* InSb (indium monoantimonide) (space group P4/nmm): PBE+D3(BJ) cell volume V 110.3 Å³, number of formula units Z 2
* InAl₂P₂Sb (space group I4̄m2): LDA volume of the unit cell 289.2 Å³, number of atoms in the cell 12